We ran r²SCAN on PdAgBa3O6 (R-3c, rhombohedral) and found that its electronic density of states at the Fermi level N(EF) is 0.38 per eV per atom.
We ran r²SCAN on AlInY3 (Cmcm, orthorhombic) and found that its electronic density of states at the Fermi level N(EF) is 0.57 per eV per atom.
When Zn5TiHf2 (I4/mmm, tetragonal) is calculated with r²SCAN, the electronic density of states at the Fermi level N(EF) is 0.35 per eV per atom.
We ran r²SCAN on Y5P4S (I4/m, tetragonal) and found that its electronic density of states at the Fermi level N(EF) is 0.18 per eV per atom.
We ran r²SCAN on Zr8C3ON4 (R-3m, rhombohedral) and found that its electronic density of states at the Fermi level N(EF) is 0.27 per eV per atom.
We ran r2SCAN+rVV10 on SnSiP (Cmcm, orthorhombic) and found that its electronic density of states at the Fermi level N(EF) is 0.16 per eV per atom.
When MgRuRhGe (F-43m) is calculated with r²SCAN, the electronic density of states at the Fermi level N(EF) is 0.27 per eV per atom.
When Ga2TaHf3 (Fmm2, orthorhombic) is calculated with r²SCAN, the electronic density of states at the Fermi level N(EF) is 0.63 per eV per atom.